compound; space group; method; result
Mo2Si3; P-4c2; PET-OMat-S (machine-learned potential); "volume of the unit cell 312.3 Å³; number of formula units Z 4"
TiCoOsAl; F4̄3m, cubic; r2SCAN; "volume of the unit cell (Z = 4) 210.2 Å³; volume per atom 13.14 Å³"